Within DFT-LDA, ZrCoAs (F-43m) is found to have a lowest optical-branch frequency at the BZ center (negative for an imaginary mode) of 228.9 cm^-1.
Within hybrid DFT (HSE06), HgCdSeTe (R3m, #160) (at the lattice parameters of HgZnSeTe) is found to have a calculated Eg (direct) of 0.561 eV.